{"compound": "NbMo2Se2Te4", "space_group": "P3m1", "method": "PBEsol+DMFT", "electronic heat capacity coefficient γ [mJ/(mol K²)]": 10.746}
{"compound": "Pd6SbTe2", "space_group": "I4mm", "system": "(001) biaxial strain, ε = -1%", "method": "PBEsol+DMFT", "electronic heat capacity coefficient γ [mJ/(mol K²)]": 10.080}
{"compound": "MoRu6Co3", "space_group": "P3m1", "method": "PBEsol+DMFT", "electronic heat capacity coefficient γ [mJ/(mol K²)]": 58.49}
{"compound": "TaAgCo4", "space_group": "F-43m", "system": "in the TaRhCo4 lattice", "method": "PBEsol+DMFT", "electronic heat capacity coefficient γ [mJ/(mol K²)]": 40.896}
{"compound": "WV2S2Se4", "space_group": "P3m1", "system": "+1.5% shear strain between [11-20] and [1-100]", "method": "PBEsol+DMFT", "electronic heat capacity coefficient γ [mJ/(mol K²)]": 27.945}
{"compound": "Pt2Pd2Sn", "system": "(100) film, about 9 Å thick ({100} on the underlying tetragonal axes)", "method": "PBEsol+DMFT", "electronic heat capacity coefficient γ [mJ/(mol K²)]": 8.330}
{"compound": "Ni5Zn2As", "space_group": "I4/mmm", "method": "PBEsol+DMFT", "electronic heat capacity coefficient γ [mJ/(mol K²)]": 14.744}
{"compound": "Ni7Ag", "space_group": "Fm-3m", "method": "PBEsol+DMFT", "electronic heat capacity coefficient γ [mJ/(mol K²)]": 173.12}